crystal & symmetry & case & functional & remark & result \\
\hline
Hf3ZrGa2 & Fmm2 & (111) facet, Zr termination above Ga & r²SCAN & - & vacuum work function 3.58 eV \\
Cs3RuF6 & C2/m & - & r²SCAN & - & VB1–VB2 splitting in the spin channel of the VBM 0.00 eV; E_VBM − E_VBM(opposite spin) 0.43 eV \\
SrPd4Ag & F-43m & - & GGA-PBEsol & - & direction-averaged Drude plasma frequency 4.181 eV; direction-averaged ρλ 13.22 10⁻¹⁶ Ω m²; νH 0.347; polycrystalline longitudinal elastic wave velocity vl 4.259 km s⁻¹; transverse wave speed cT in a polycrystalline solid 2.061 km s⁻¹; Debye temperature ΘD from the average sound velocity 263.8 K \\
SnGe2Br6 & P-3m1 & - & r²SCAN+rVV10 shifted to the HSE06 gap & - & zero-frequency electronic refractive index 2.39; electronic dielectric constant 5.71; n(589 nm) 2.55; birefringence in the long-wavelength limit 0.075; birefringence value (Δn) at λ = 589 nm 0.088; energy at which direct absorption first reaches 1 per micrometre 3.19 eV \\
La3VO6 & Cmc21 & (110) facet, O termination above La, O and V & r²SCAN+U & - & surface energy 0.79 J m-2 \\
C11H14N2OS & P-1 & - & r²SCAN + SOC & - & energy separation of the spin-split valence bands 0.00 meV; linear spin-splitting coefficient for holes 0.00 eV Å; spin-splitting energy ΔE (CB) 0.00 meV; spin-splitting strength α in the conduction band 0.00 eV Å \\
amorphous Si67La19Al14 oxide & - & - & r²SCAN+rVV10 & a learned potential made the glass; this method failed its lab check; its conductivities tend to be low & Allen–Feldman thermal conductivity κAF at 300 K 0.737 W m⁻¹ K⁻¹; 300 K thermal diffusivity 0.401 mm²/s \\
CdO & Pmmn & neutral Cd vacancy (site 1 of 2), 24-atom simulation cell & r²SCAN & - & average nearest-neighbor outward relaxation at the defect site 0.100 Å; maximum host-atom displacement Δr_max 0.116 Å \\
CaAuAgIn & F-43m & - & PET-OMAD-S (machine-learned potential) & - & G_Hill 21.05 GPa; E_Hill 57.31 GPa; C11 84.20 GPa; C12 61.39 GPa; C44 31.68 GPa; νH 0.362 \\
α-UOF4 & - & p-type carriers & r²SCAN + SOC & The holes are so heavy that they may hop rather than move in bands, which the calculation assumes & largest ratio of power factor to scattering time at 300 K 3.5 ×10¹⁰ W/(m K² s); largest ratio of power factor to scattering time at 600 K 3.6 ×10¹⁰ W/(m K² s); largest ratio of power factor to scattering time at 900 K 3.4 ×10¹⁰ W/(m K² s) \\
BaSrCuGe2Si & Fmmm & - & r²SCAN & - & bare intraband plasma frequency ħω_p 1.67 eV; smallest principal value of unscreened ħω_p 1.23 eV; lowest volume plasmon energy Ep 11.98 eV; solar absorptance of an opaque sample 58 %; VLT (10 nm film) 30 %; bandwidth of hyperbolic dispersion 0.00 eV \\
Cu3InGa2Te6 & Cm & - & PBEsol+D3 & - & electronic DOS in a window of about ±0.4 eV centered on the Fermi energy 0.195 states/eV per atom \\
Cs3In3As2 & R-3m & at the lattice parameters of Cs3Li3As2 & r²SCAN & - & average nearest-neighbour interatomic distance 3.112 Å; average distance from the In site to its 2 nearest neighbors 2.862 Å \\
CuCo2(PO4)2 & P-1 & at 300 K & r²SCAN+U & - & intragranular κ_lat along the a axis (grain size 100 nm) 6.5 W m⁻¹ K⁻¹; lattice thermal conductivity along the b axis within a single 100 nm grain 5.8 W m⁻¹ K⁻¹; phonon thermal conductivity in the c direction inside one 100 nm grain 5.2 W m⁻¹ K⁻¹ \\
ZrFe2Co6Al3 & Immm & - & r²SCAN & - & largest atomic magnetic moment 2.98 Bohr magnetons; magnetic polarization J 0.88 T; unsigned degree of spin polarisation at EF 98 %; E(lowest non-FM order) − E(FM) 109 meV per magnetic atom \\
Cs2HgFBr3 & Immm & - & DFT-LDA & - & volume 32.0 Å3/atom \\